compound & symmetry & functional & result \\
\hline
BaCdSiSe4 & Ama2 & r2SCAN+rVV10 & unit cell volume (Z = 4) 817.0 Å³ \\
Ag$_{2}$RuTaO$_{6}$ & R$\bar{3}$ & r2SCAN & unit cell volume (hexagonal axes) 348.9 Å³; number of atoms in the cell 30; volume per atom 11.63 Å³ \\
MnFe3 & P63/mmc & r2SCAN & unit cell volume 104.3 Å³; number of formula units Z 2; volume per atom 13.04 Å³ \\
Ti4IrRh3As4 & P-43m & PBEsol & unit cell volume (Z = 1) 198.9 Å³; volume per atom 16.58 Å³ \\
MgScWO$_{4}$ & Imma & r2SCAN & unit cell volume 318.1 Å³; number of atoms in the cell 28; volume per atom 11.36 Å³ \\
Pb3Ti2SnO9 & Cm & r2SCAN & unit cell volume 389.9 Å³; number of atoms in the cell 30 \\
CdGePSb & C2 & r2SCAN & unit cell volume (16 atoms) 427.9 Å³ \\
CaZrIr$_{2}$ & P4/mmm & SevenNet-l3i5 (machine-learned potential) & unit cell volume (4 atoms) 78.72 Å³ \\
La$_{5}$V$_{4}$N$_{10}$ & I4/mmm & PBE & unit cell volume (Z = 2) 527.8 Å³; volume per atom 13.89 Å³ \\
Ag2In2S3Te & C2 & r2SCAN & unit cell volume 426.7 Å³; number of formula units Z 2; volume per atom 26.67 Å³ \\
Ga$_{2}$AlBP$_{4}$ & P3m1 & GFN1-xTB (tight binding) & unit cell volume 157.1 Å³; number of formula units Z 1 \\
LiBeP & Pnma & LAK & unit cell volume (Z = 4) 149.9 Å³ \\